{"compound": "Mg-Au-Al compound MgAu3Al", "space_group": "Pmmm, #47", "method": "DFT (r2SCAN)", "C_abs/V of a small sphere in water (400–700 nm) [μm²/μm³]": 16, "C_abs/V of a small sphere in water (700–1350 nm) [μm²/μm³]": 2.4}
{"compound": "Ta-Pt-Ga compound TaPt9Ga2", "space_group": "P4/mmm, #123", "method": "DFT (r2SCAN)", "C_abs/V of a small sphere in water (400–700 nm) [μm²/μm³]": 8.1, "C_abs/V of a small sphere in water (700–1350 nm) [μm²/μm³]": 2.5}
{"compound": "Ta5NbC6 (tantalum niobium carbide)", "space_group": "C2/m, #12", "method": "DFT (r2SCAN)", "C_abs/V of a small sphere in water (400–700 nm) [μm²/μm³]": 28, "C_abs/V of a small sphere in water (700–1350 nm) [μm²/μm³]": 3.6}
{"compound": "Yb-Co compound YbCo2", "space_group": "Fd-3m, #227", "method": "DFT (r2SCAN)", "C_abs/V of a small sphere in water (400–700 nm) [μm²/μm³]": 17, "C_abs/V of a small sphere in water (700–1350 nm) [μm²/μm³]": 3.6}
{"compound": "FeGe2 (iron germanide)", "space_group": "Fm-3m, #225", "method": "DFT (r2SCAN)", "C_abs/V of a small sphere in water (400–700 nm) [μm²/μm³]": 12, "C_abs/V of a small sphere in water (700–1350 nm) [μm²/μm³]": 4.1}
{"compound": "PdPtSi (palladium platinum silicide)", "space_group": "P-62m, #189", "method": "DFT (r2SCAN)", "C_abs/V of a small sphere in water (400–700 nm) [μm²/μm³]": 15, "C_abs/V of a small sphere in water (700–1350 nm) [μm²/μm³]": 3.3}
{"compound": "Y2TaNbGe2", "space_group": "P-4m2", "method": "DFT (r2SCAN)", "C_abs/V of a small sphere in water (400–700 nm) [μm²/μm³]": 12, "C_abs/V of a small sphere in water (700–1350 nm) [μm²/μm³]": 5.1}
{"compound": "SrCaLa2Te4", "space_group": "P2/m", "method": "r²SCAN+rVV10", "C_abs/V of a small sphere in water (400–700 nm) [μm²/μm³]": 6.5, "C_abs/V of a small sphere in water (700–1350 nm) [μm²/μm³]": 22}
{"compound": "C14 Laves phase Fe2Nb", "method": "DFT (r2SCAN)", "C_abs/V of a small sphere in water (400–700 nm) [μm²/μm³]": 11, "C_abs/V of a small sphere in water (700–1350 nm) [μm²/μm³]": 3.8}
{"compound": "Sr2PdSn8", "space_group": "P4/mmm", "method": "DFT (r2SCAN)", "C_abs/V of a small sphere in water (400–700 nm) [μm²/μm³]": 12, "C_abs/V of a small sphere in water (700–1350 nm) [μm²/μm³]": 2.1}
{"compound": "Mg-Zn compound Mg4Zn5", "space_group": "I4/mmm, #139", "method": "DFT (r2SCAN)", "C_abs/V of a small sphere in water (400–700 nm) [μm²/μm³]": 5.6, "C_abs/V of a small sphere in water (700–1350 nm) [μm²/μm³]": 1.4}
{"compound": "SrCaGa2N2 (strontium calcium gallium nitride)", "space_group": "P4mm, #99", "method": "DFT (r2SCAN)", "C_abs/V of a small sphere in water (400–700 nm) [μm²/μm³]": 25, "C_abs/V of a small sphere in water (700–1350 nm) [μm²/μm³]": 7.6}